Calculated properties

Calculations on C2 Hf1 Ta3 (P-3m1) with DFT-LDA yield a surface energy weighted by Wulff facet area fractions of 2.82 J/m2, an area fraction of the dominant facet family in the Wulff shape of 66 %, a flatness of the equilibrium crystal shape of 1.089, a Wulff shape elongation of 1, a Wadell sphericity of the Wulff polyhedron of 0.89 and an energy of formation for a particle 5 nanometres in size of -0.312 eV/atom.
With DFT-LDA, we obtain for Sb2 Sn2 Te5 (P-3m1) a surface energy weighted by Wulff facet area fractions of 0.27 J/m2, an area fraction of the dominant facet family in the Wulff shape of 48 %, a flatness of the equilibrium crystal shape of 2.214, a Wulff shape elongation of 1, a Wadell sphericity of the Wulff polyhedron of 0.80 and an energy of formation for a particle 5 nanometres in size of -0.107 eV/atom.
Calculations on K2NaY5Bi4Se2 (R-3m) with r²SCAN+rVV10 yield a surface energy weighted by Wulff facet area fractions of 0.35 J/m2, an area fraction of the dominant facet family in the Wulff shape of 54 %, a flatness of the equilibrium crystal shape of 2.59, a Wulff shape elongation of 1, a Wadell sphericity of the Wulff polyhedron of 0.73 and an energy of formation for a particle 5 nanometres in size of -1.086 eV/atom.
Calculations on Cr1 Li1 O4 Ti1 (P4_322) with r2SCAN meta-GGA yield a surface energy weighted by Wulff facet area fractions of 1.28 J/m2, an area fraction of the dominant facet family in the Wulff shape of 48 %, a flatness of the equilibrium crystal shape of 1.02, a Wulff shape elongation of 1 and an energy of formation for a particle 5 nanometres in size of -2.716 eV/atom.
With r2SCAN meta-GGA, we obtain for Ca2Al3Ge (Cm) a surface energy weighted by Wulff facet area fractions of 0.752 J/m2, an area fraction of the dominant facet family in the Wulff shape of 23 %, a flatness of the equilibrium crystal shape of 1.22, a Wulff shape elongation of 1.06, a Wadell sphericity of the Wulff polyhedron of 0.93 and an energy of formation for a particle 5 nanometres in size of -0.251 eV/atom.
Calculations on Ba3Y2O6 (Cmce) with r2SCAN meta-GGA yield a surface energy weighted by Wulff facet area fractions of 0.69 J/m2, an area fraction of the dominant facet family in the Wulff shape of 65 %, a flatness of the equilibrium crystal shape of 1.05, a Wulff shape elongation of 1.01, a Wadell sphericity of the Wulff polyhedron of 0.87 and an energy of formation for a particle 5 nanometres in size of -3.129 eV/atom.
Calculations on Bi4 Ge3 O12 (I-43d) with r²SCAN+rVV10 yield a surface energy weighted by Wulff facet area fractions of 0.94 J/m2, a flatness of the equilibrium crystal shape of 1, a Wulff shape elongation of 1, a Wadell sphericity of the Wulff polyhedron of 0.91 and an energy of formation for a particle 5 nanometres in size of -1.535 eV/atom.
With r²SCAN+rVV10, we obtain for Cl1 Li1 S3 Zn3 (Pmn2_1) a surface energy weighted by Wulff facet area fractions of 0.51 J/m2, an area fraction of the dominant facet family in the Wulff shape of 46 % and a flatness of the equilibrium crystal shape of 1.75.
Calculations on Fe2Ni3 (Cmmm) with r2SCAN meta-GGA yield a surface energy weighted by Wulff facet area fractions of 2.435 J/m2, a flatness of the equilibrium crystal shape of 1.01, a Wulff shape elongation of 1.01, a Wadell sphericity of the Wulff polyhedron of 0.95 and an energy of formation for a particle 5 nanometres in size of 0.099 eV/atom.